{"formula": "Sr3Sb2", "sg": "Pnma", "xc": "r2SCAN+rVV10", "conventional cell volume [Å³]": 748.8, "number of atoms in the cell": 20}
{"formula": "Cs2PtC2", "sg": "P-3m1", "xc": "r²SCAN", "unit cell volume (5 atoms) [Å³]": 146.8}